{"formula": "BaAgVTe₃", "sg": "#11", "xc": "r2SCAN+rVV10", "ρλ along the worst axis [×10⁻¹⁶ Ω m²]": 245, "transport spin polarisation [%]": 81}